DFT results

compound & symmetry & method & highest polar longitudinal frequency [cm-1] & lab value \\
\hline
ScTaSi2O8 & No. 119 & r2SCAN & 1120 & - \\
K2PdAs2 & No. 63 & r2SCAN and r2SCAN+rVV10 & 291 & - \\
antipolar orthorhombic ZrO2 & - & r2SCAN & 798 & ZrO2 (fluorite, Fm-3m): zone-centre LO phonon 680 cm⁻¹ \\
Al3Te3I & No. 62 & r2SCAN and r2SCAN+rVV10 & 413 & - \\
MgGaAlSe4 & No. 82 & r2SCAN and r2SCAN+rVV10 & 394 & - \\